DFT results

* Er₅Si₃ [P6₃/mcm, no. 193]: r2SCAN+rVV10 (remark: 4f moments left out) magnetic moment 0.00 μB per formula unit
* RbZn₄As₃ [P6₃/mmc, no. 194]: r2SCAN+rVV10 total magnetic moment per formula unit 0.00 μB
* VFeIrPt [Pmmm]: r2SCAN (remark: doubtful) total spin moment 1.72 μB per formula unit
* KNdS2 [R-3m]: HSEsol (remark: 4f moments left out) total spin moment per formula unit 0.00 μB
* Zr2VRe [R-3m]: optB86b-vdW total spin moment 0.00 μB/formula unit
* Pt2CoSi [Fmmm]: PBEsol (remark: other calculations of this phase find no net moment) M_tot per f.u. 0.99 Bohr magnetons
* Li2RhIn [Pmmm]: r2SCAN+rVV10 total magnetic moment 0.00 μB per formula unit
* calcium ferrite-type CaAl₂O₄ [Pnma, no. 62]: r2SCAN total magnetic moment 0.00 μB/formula unit
* Ru₄Pt₅Pb [Cmmm, no. 65]: PBE total magnetic moment 0.00 μB/formula unit
* Ti₁₅TcS₃₂ [Cm, no. 8]: r2SCAN total spin moment 0.00 μB per formula unit
* Mg₂In₂Se₄S [P-3m1, no. 164]: r2SCAN+rVV10 total magnetic moment 0.00 μB per formula unit
* SrAuIn [Pnma, no. 62]: PBE net magnetic moment 0.00 μB per formula unit
* CsHgNiF6 [Imma]: r2SCAN+U magnetic moment per formula unit 0.00 μB
* Hf4ZrN5 [I4/m]: r2SCAN total magnetic moment per formula unit 0.00 μB
* NiAs-type nickel monotelluride: r2SCAN+rVV10 total magnetic moment 0.00 μB per formula unit
* CeAu₂Al [Fm-3m, no. 225]: PBEsol (remark: doubtful) total magnetic moment 0.23 μB per formula unit
* V₃CoP₄O₁₆ [Pm, no. 6]: PBE+U (remark: another spin order may be lower) magnetic moment 1.99 μB/formula unit
* Ta₆CuGe [Pm-3, no. 200]: r2SCAN magnetic moment 0.00 μB per formula unit
* MAX-phase Ti₂GaN: r2SCAN total magnetic moment per formula unit 0.00 μB
* Mg₃NiO₄ [Pm-3m, no. 221]: HSE06+D3 net magnetic moment 0.00 μB per formula unit
* Fe4Co6MnPdNi4 [Fmmm]: PBEsol (remark: another spin order may be lower) M_tot per f.u. 25.79 Bohr magnetons
* MnVRh₁₀ [Imm2, no. 44]: OFR2 (remark: not the ground state) total magnetic moment per formula unit 1.69 μB
* Eu2HF3 [P-62m]: r2SCAN (remark: the magnetic order is undecided) total magnetic moment 14.00 μB per formula unit
* SnOS [R-3m, no. 166]: r2SCAN+rVV10 total spin moment 0.00 μB per formula unit